First-principles data

Task: estimate the r²SCAN+rVV10 result for Y2BiS in R-3m, #166.
Answer: hull distance 80 meV per atom, cohesive energy per atom 5.22 eV/atom, electronic density of states at the Fermi level N(E_F) 0.42 per eV per atom, γ_bare 3.92 mJ/(mol K²), volumetric mass density 6.76 g/cm^3 and E_form (SOC) -1.636 eV/atom